{"compound": "Ag2BaGeTe4", "space_group": "#23", "method": "DFT (r2SCAN)", "unit cell volume [Å³]": 530.6, "number of formula units Z": 2, "volume per atom [Å³]": 33.16}